First-principles data

With GGA-PBE, we obtain for PtAuZn₂ (No. 65) a conventional cell volume (Z = 2) of 122.6 Å³.
With AM05, we obtain for ordered Sc₀.₇₅Al₀.₂₅N (No. 166) a cell volume (hexagonal axes) of 251.3 Å³ and a number of atoms in the cell of 24.
Calculations on NiCu₂ (No. 8) with r²SCAN yield a unit cell volume of 132.7 Å³ and a number of formula units Z of 4.
Calculations on BeCuAgGeTe₄ (No. 82) with r2SCAN+SOC yield a unit cell volume (Z = 2) of 437.0 Å³.
With r2SCAN+rVV10, we obtain for ScSe₃ (No. 63) a conventional cell volume (Z = 4) of 337.1 Å³ and a volume per atom of 21.07 Å³.
With rev-vdW-DF2, we obtain for Mo₃S₄Te₂ (No. 156) a cell volume (Z = 1) of 186.5 Å³ and a volume per atom of 20.72 Å³.
With GGA-PBE, we obtain for Ta₂AsP (No. 44) a unit cell volume of 134.2 Å³ and a number of formula units Z of 2.
With GGA-PBE, we obtain for Sc₂O₂Se (No. 139) a conventional cell volume of 149.9 Å³ and a number of formula units Z of 2.
Calculations on TlLa₂SbO₇ (No. 74) with r²SCAN yield a cell volume (Z = 4) of 642.4 Å³ and a volume per atom of 14.60 Å³.
With optB86b-vdW, we obtain for ordered RaSr₀.₅Ca₀.₅Br₄ (No. 12) a volume of the unit cell of 854.0 Å³ and a number of atoms in the cell of 24.
Calculations on In2Ga2P3Sb (Cm) with SevenNet-l3i5 (machine-learned potential) yield a unit cell volume of 410.7 Å³, a number of atoms in the cell of 16 and a volume per atom of 25.67 Å³.
With PET-MAD-S 1.6 (machine-learned potential), we obtain for TiNbGeC (No. 186) a unit cell volume (8 atoms) of 110.0 Å³.